DFT results

r2SCAN+U predicts that NiRb3O3 (No. 63) has an energy above hull of 30 meV/atom and a density of 4.00 g/cm³.

r2SCAN+rVV10 predicts that CdCa3Se4 (No. 123) has an energy above hull of 33 meV/atom, a cohesive energy of 4.25 eV/atom and a density of 4.55 g/cm³.

When MoO2F2 (phase not stated) is measured, the density is 3.494 g/cm³ (298 K). r2SCAN+rVV10 gives molybdenum dioxydifluoride (MoO2F2) (No. 63) an energy above hull of 0.0 meV/atom, a cohesive energy of 5.14 eV/atom and a density of 4.37 g/cm³.

DFT (r2SCAN) gives NpSc2Li2S6 (No. 12) an energy above hull of 36 meV/atom, a cohesive energy of 4.98 eV/atom, a density of 3.88 g/cm³ and a formation energy with spin-orbit coupling of -1.948 eV/atom.

DFT (r2SCAN) predicts that BaGa2Si2O8 (P21/c) has an energy above hull of 0.0 meV/atom, a cohesive energy of 5.85 eV/atom and a density of 3.97 g/cm³.

r2SCAN+rVV10 predicts that C14H17Cl3CuN2O2 (No. 2) has an energy above hull of 278 meV/atom, a cohesive energy of 4.57 eV/atom and a density of 1.67 g/cm³.

DFT (r2SCAN) gives Ho(CH3ON)2(HCO2)3 (No. 5) (remark: 4f levels left out) an energy above hull of 121 meV/atom and a density of 2.66 g/cm³.

r2SCAN+rVV10 gives C28H20N4O10 (No. 2) an energy above hull of 302 meV/atom, a cohesive energy of 5.25 eV/atom and a density of 1.66 g/cm³.

r2SCAN+U predicts that AgNiO5As (No. 2) has an energy above hull of 120 meV/atom and a density of 5.56 g/cm³.

r2SCAN+rVV10 gives SnAg2GeBr6 (No. 146) an energy above hull of 37 meV/atom, a cohesive energy of 2.83 eV/atom, a density of 4.86 g/cm³ and a formation energy with spin-orbit coupling of -0.549 eV/atom.

In experiments on Nd2W3O12 (C2/c), the density is 7030 kg/m³ and the formation enthalpy is -4580.6 kJ/mol, or -2.7926 eV/atom. DFT (r2SCAN) gives neodymium(III) tungstate (Nd2W3O12) (No. 15) (remark: 4f levels left out) an energy above hull of 0.0 meV/atom, a density of 6.91 g/cm³ and a formation energy with spin-orbit coupling of -2.821 eV/atom.

r2SCAN+U predicts that Rb2NpO2Br4 (C2/m) has an energy above hull of 40 meV/atom and a density of 4.42 g/cm³.

r2SCAN+rVV10 predicts that RbKSnSeS2 (P-1) has an energy above hull of 0.0 meV/atom, a cohesive energy of 3.44 eV/atom, a density of 3.36 g/cm³ and a formation energy with spin-orbit coupling of -1.096 eV/atom.

r2SCAN+U predicts that PuZrF6 (R-3m) has an energy above hull of 162 meV/atom and a density of 4.18 g/cm³.

r2SCAN+U gives AlMoO4 (Cmmm) an energy above hull of 23 meV/atom and a density of 5.17 g/cm³.

DFT (r2SCAN) predicts that ZrAgTlF6 (No. 149) has an energy above hull of 59 meV/atom, a cohesive energy of 4.69 eV/atom, a density of 4.88 g/cm³ and a formation energy with spin-orbit coupling of -2.895 eV/atom.

r2SCAN+rVV10 gives Rb3NdTm2Se6 (C2/m) (remark: 4f levels left out) an energy above hull of 5 meV/atom and a density of 5.56 g/cm³.

r2SCAN+rVV10 gives C5H7N3OS2 (No. 2) an energy above hull of 212 meV/atom, a cohesive energy of 4.49 eV/atom and a density of 1.71 g/cm³.

When Rb2Cr2O7 (phase not stated) is measured, the density is 3.1 g/cm³. DFT (r2SCAN) predicts that triclinic Rb2Cr2O7 (P-1) has an energy above hull of 0.0 meV/atom, a cohesive energy of 4.61 eV/atom and a density of 3.26 g/cm³.

DFT (r2SCAN) predicts that K4Na2TeO6 (P21/c) has an energy above hull of 0.0 meV/atom, a cohesive energy of 3.51 eV/atom, a density of 3.54 g/cm³ and a formation energy with spin-orbit coupling of -1.592 eV/atom.

r2SCAN+rVV10 predicts that PuTlS2 (No. 166) has an energy above hull of 0.0 meV/atom, a cohesive energy of 4.57 eV/atom, a density of 7.90 g/cm³ and a formation energy with spin-orbit coupling of -1.463 eV/atom.

r2SCAN+U gives huntite-type gadolinium ferroborate an energy above hull of 10 meV/atom and a density of 4.62 g/cm³.

r2SCAN+rVV10 predicts that CuYLa2Te5 (No. 36) has an energy above hull of 11 meV/atom, a cohesive energy of 4.80 eV/atom, a density of 6.55 g/cm³ and a formation energy with spin-orbit coupling of -1.522 eV/atom.

r2SCAN+U gives La3PuO6 (R-3) an energy above hull of 16 meV/atom and a density of 6.94 g/cm³.